Calculated properties

[r²SCAN, by a search for non-collinear orders] Ca2IrO6Zn (No. 14): net magnetic moment (non-collinear calculation) = 0.00 μB per formula unit